Simulation summary

Q: What does PBEsol give for Ta2Co (I4/mcm) (+2% biaxial strain in the (110) plane, other dimensions held)?
A: The E_strained − E_unstrained is 18.86 meV per atom and the ⟨σ∥⟩ (tension positive) is 9.624 GPa.

Q: What does PBEsol give for ordered Ga₀.₂₅Al₀.₇₅As₀.₅P₀.₂₅Sb₀.₂₅ (Pm) (+1% biaxial strain in (001), no Poisson relaxation)?
A: The E_strained − E_unstrained is 2.407 meV per atom and the ⟨σ∥⟩ (tension positive) is 1.594 GPa.

Q: What does SOGGA give for ordered Cd₀.₂Hg₀.₈Se₀.₆Te₀.₄ (Imm2) (+1.6% biaxial strain in (001), no Poisson relaxation)?
A: The E_strained − E_unstrained is 4.691 meV per atom and the ⟨σ∥⟩ (tension positive) is 1.539 GPa.

Q: What does r2SCAN give for Cs₂RbRhO₆ (Fm3̄m) (+2% equibiaxial strain in (001))?
A: The E_strained − E_unstrained is 3.787 meV per atom and the ⟨σ∥⟩ (tension positive) is 1.635 GPa.

Task: estimate the PET-OMat-S (machine-learned potential) result for rubidium hexafluorotantalate(V) (Fm3̄m) (uniaxial strain ∥ [001]: +2%, transverse dimensions constant).
Answer: E_strained − E_unstrained 1.033 meV per atom and σ_uniaxial (tensile > 0) 0.584 GPa

Q: What does r2SCAN give for ZrGe₂O₆ (P3̄1m) (under +6.75% shear between [112̄0] and [0001])?
A: The E_strained − E_unstrained is 22.70 meV per atom and the shear stress σs is 10.34 GPa.

Q: What does Stillinger-Weber (force field) give for Zn₃S₂Se (R3m) (+4.5% equibiaxial strain in (0001))?
A: The E_strained − E_unstrained is 34.70 meV per atom and the ⟨σ∥⟩ (tension positive) is 5.908 GPa.

Q: What does PET-OMAD-S (machine-learned potential) give for InAl2NP2 (I-4m2) (+0.75% shear strain between [100] and [001])?
A: The E_strained − E_unstrained is -0.104 meV per atom and the shear stress σs is 0.119 GPa.

Task: estimate the r²SCAN+D3(BJ) result for LiH₄PCO₃ (P2₁/c) (uniaxial strain ∥ [010]: +2.4%).
Answer: E_strained − E_unstrained 0.516 meV per atom and σ_uniaxial (tensile > 0) 0.898 GPa

Q: What does PET-OMat-S (machine-learned potential) give for Ti₂NbSi₂ (P4/mbm) (uniaxial strain ∥ [110]: +1.5%)?
A: The E_strained − E_unstrained is 2.588 meV per atom and the σ_uniaxial (tensile > 0) is 3.615 GPa.

Task: estimate the CHGNet 0.3.0 (machine-learned potential) result for Ba₂AuIn₃ (Cm) (+3% biaxial strain in (001), no Poisson relaxation).
Answer: E_strained − E_unstrained 8.598 meV per atom and ⟨σ∥⟩ (tension positive) 1.360 GPa

Task: estimate the r2SCAN result for ScInAlN₃ (P3m1) (+2% equibiaxial strain in (0001)).
Answer: E_strained − E_unstrained 12.90 meV per atom and ⟨σ∥⟩ (tension positive) 9.558 GPa

Task: estimate the PET-OMAD-S (machine-learned potential) result for ZnRhSi₂ (P4/nmm) (uniaxial strain ∥ [010]: +3%).
Answer: E_strained − E_unstrained 0.387 meV per atom and σ_uniaxial (tensile > 0) 0.435 GPa

Task: estimate the MACE-MPA-0 (machine-learned potential) result for In2Al4PSb5 (Cm) (-2.4% biaxial strain in the (001) plane).
Answer: E_strained − E_unstrained 11.69 meV per atom and ⟨σ∥⟩ (tension positive) -2.658 GPa

Q: What does vdW-DF2 give for ordered Sc₀.₂₅Ga₀.₂₅Al₀.₅N (Pmm2) (+4.5% equibiaxial strain in (001))?
A: The E_strained − E_unstrained is 29.25 meV per atom and the ⟨σ∥⟩ (tension positive) is 8.025 GPa.

Q: What does r²SCAN-L give for BeZnS2 (R3m) (-0.8% biaxial strain in the (0001) plane)?
A: The E_strained − E_unstrained is 1.466 meV per atom and the ⟨σ∥⟩ (tension positive) is -1.445 GPa.